Computed values

Formula; Symmetry; Case; Theory; Volume [Å^3/atom]
trigonal palladium(IV) oxide (PdO2); P-3m1; -; r²SCAN+rVV10; 11.1
hexagonal Sc4CuC2Sb; P-6m2; -; DFT-r2SCAN; 16.9
monoclinic PtMoS4; C2/m; -; r²SCAN+rVV10; 18.8
hexagonal K6MgO4; P6_3mc; -; DFT-r2SCAN; 18.5
triclinic C4H20B4Cl2N2O6; P-1; under an applied pressure of 2 GPa; rVV10; 8.3
orthorhombic HfNb2; Cmmm; -; DFT-r2SCAN; 19.4
monoclinic La2CuSnO6; P2_1/m; -; DFT-r2SCAN; 13.1
tetragonal MgIn2GeN4; I-42m; -; DFT (LDA); 13.1
tetragonal Ba2Pt3AgSn4; P-4m2; -; MS-PBEl; 24.5
gamma′-trinickel aluminide; Pm-3m; -; DFT-PBEsol; 10.9
ScIn; P4/mmm; -; DFT-r2SCAN; 22.3
monoclinic SrSnS2; Cm; -; r²SCAN+rVV10; 26.1